First-principles data

When Y₃Cu₄Ga₄ in Immm is calculated with PBEsol, the volume of the unit cell (22 atoms) is 385.5 Å³.
We ran PBEsol on ZnAuAg₃ in Cm and found that its volume of the unit cell is 485.6 Å³, its number of atoms in the cell is 30 and its volume per atom is 16.19 Å³.
When SrNiAl4Si2 in P4/mmm is calculated with r²SCAN, the volume of the unit cell is 141.2 Å³ and the number of formula units Z is 1.
When TaMoS₄ in P6̄m2 is calculated with r²SCAN+rVV10, the volume of the unit cell is 113.1 Å³, the number of atoms in the cell is 6 and the volume per atom is 18.85 Å³.
When TlLa2InO6 in P21/c is calculated with r²SCAN, the volume of the unit cell is 292.6 Å³ and the number of formula units Z is 2.
When L12 TaRh₃ is calculated with r²SCAN, the volume of the unit cell (Z = 1) is 57.68 Å³.
When CsBrO₃ (cesium bromate) in R3m is calculated with r²SCAN+rVV10, the volume of the unit cell (hexagonal axes) is 288.0 Å³ and the number of formula units Z is 3.
We ran r²SCAN+U on TlBa4Mo5O20 in I41/a and found that its volume of the unit cell is 1952 Å³ and its number of atoms in the cell is 120.